Simulation summary

Nb2FeB2 [P4/mbm] by r2SCAN with spin-orbit coupling in second variation → μ_orb of the most magnetic atom (r2SCAN) 0.048 Bohr magnetons